crystal, symmetry, system, measured, theory, result
Ta2CrMn, Fm-3m, -, -, SCAN+rVV10, computed E_gap 0.00 eV
Ca2GaSn2, C2/m, -, -, DFT-r2SCAN, nearest-neighbour Ga–Sn distance 2.79 Å; nearest-neighbour Ca–Sn distance 3.18 Å; nearest-neighbour Ca–Ga distance 3.22 Å
cubic La(100) with a cubic ScS(100) overlayer, -, -, -, r2SCAN+rVV10, ideal work of separation 1.62 J/m2; shortest interatomic distance across the interface 2.89 Å; contact potential Vc -0.0733 eV
Ba2GeN2, Cmce, at 300 K, -, DFT-r2SCAN, median mean free path of heat carriers 10 nm; median speed of heat-carrying phonons 1.8 km s⁻¹; median lifetime of heat-carrying phonons 5.5 ps
BaCoGe2, Cmcm, -, -, DFT-r2SCAN, average volume per atom 22.4 Å³ per atom
CaGaB3O7, Cmme, -, -, DFT-r2SCAN, Ga 4s PDOS per atom integrated over occupied states 0.5; occupied Ga 4s band centre relative to the VBM -6.19 eV; Ga 4p PDOS per atom integrated over occupied states 0.8; occupied Ga 4p band centre relative to the VBM -4.16 eV; B 2p PDOS per atom integrated over occupied states 1.0; occupied B 2p band centre relative to the VBM -5.43 eV
copper aluminum diselenide, P63/mmc, -, CuAlSe2 (I-42d): band gap 2.7 eV, DFT-HSE06, computed E_gap 1.83 eV
santite (KB5O6(OH)4·2H2O), -, electrons, -, r2SCAN with spin–orbit coupling, Seebeck coefficient at 600 K and a carrier concentration of 1e+18 cm⁻³ -516 uV/K; Seebeck coefficient at 600 K and a carrier concentration of 1e+19 cm⁻³ -320 uV/K; Seebeck coefficient at 600 K and a carrier concentration of 1e+20 cm⁻³ -142 uV/K